DFT results

When Ir2MoSi [P4/mmm] is calculated with r2SCAN meta-GGA, the energy above hull (E_hull) is 75 meV/atom, the atomization energy per atom is 6.60 eV atom⁻¹, the Fermi-level density of states is 0.24 per eV per atom, the unenhanced Sommerfeld coefficient γ is 2.24 mJ/(mol K²), the crystallographic density D_x is 15.24 g/cc and the ΔE_f with SOC is -0.442 eV atom⁻¹. We ran PBEsol+DMFT on Hf5Mn4Cu [P4/mmm] (+1.2% uniaxial strain along [110]) and found that its Sommerfeld coefficient γ is 43.52 mJ/(mol K²). When NiAu3In [I4mm] is calculated with PBEsol+DMFT, the Sommerfeld coefficient γ is 9.900 mJ/(mol K²). When TaV3Pt8Ni4 [I222] is calculated with PBEsol+DMFT, the Sommerfeld coefficient γ is 44.80 mJ/(mol K²). When Ba3Se2Te [P-3m1] is calculated with DFT (PBEsol), the lowest Γ-point phonon frequency excluding acoustic modes (imaginary reported as negative) is 58.80 cm⁻¹, the mean high-frequency relative permittivity is 5.822, the mean coefficient of linear thermal expansion at T = 300 K is 13.97 ×10⁻⁶ K⁻¹, the Grüneisen parameter at 300 K is 1.430, the molar heat capacity at constant pressure and 300 K is 149.82 J/(mol K) and the S at 298.15 K is 283.98 J/(mol K). We ran r2SCAN meta-GGA on Nb2PdPt9 [P4/mmm] and found that its energy above hull (E_hull) is 6 meV/atom, its atomization energy per atom is 6.20 eV atom⁻¹, its Fermi-level density of states is 0.57 per eV per atom, its unenhanced Sommerfeld coefficient γ is 16.3 mJ/(mol K²), its crystallographic density D_x is 18.27 g/cc and its ΔE_f with SOC is -0.507 eV atom⁻¹. When ordered W0.75Mo0.25 [R-3m] is calculated with r2SCAN meta-GGA, the energy above hull (E_hull) is 3 meV/atom, the atomization energy per atom is 7.38 eV atom⁻¹, the Fermi-level density of states is 0.42 per eV per atom, the unenhanced Sommerfeld coefficient γ is 0.98 mJ/(mol K²), the crystallographic density D_x is 16.96 g/cc and the ΔE_f with SOC is 0.005 eV atom⁻¹. We ran r2SCAN meta-GGA on ThIr2Si2 [P4/nmm] and found that its energy above hull (E_hull) is 0.0 meV/atom, its atomization energy per atom is 7.07 eV atom⁻¹, its Fermi-level density of states is 0.53 per eV per atom, its unenhanced Sommerfeld coefficient γ is 6.20 mJ/(mol K²), its crystallographic density D_x is 12.89 g/cc and its ΔE_f with SOC is -1.162 eV atom⁻¹. When Co4RuNi [P-6m2] is calculated with PBEsol+DMFT, the Sommerfeld coefficient γ is 85.62 mJ/(mol K²). When UFe6Ga6 [Immm] is calculated with r2SCAN meta-GGA, the energy above hull (E_hull) is 23 meV/atom, the atomization energy per atom is 4.08 eV atom⁻¹, the Fermi-level density of states is 0.62 per eV per atom, the unenhanced Sommerfeld coefficient γ is 19.1 mJ/(mol K²), the crystallographic density D_x is 8.84 g/cc and the ΔE_f with SOC is -0.203 eV atom⁻¹. We ran PBEsol+DMFT on CrNi [P4/mmm] and found that its Sommerfeld coefficient γ is 8.190 mJ/(mol K²). When YPd6P4 [P-6m2] is calculated with r2SCAN meta-GGA, the energy above hull (E_hull) is 103 meV/atom, the atomization energy per atom is 4.50 eV atom⁻¹, the Fermi-level density of states is 0.36 per eV per atom, the unenhanced Sommerfeld coefficient γ is 9.3 mJ/(mol K²) and the crystallographic density D_x is 8.30 g/cc.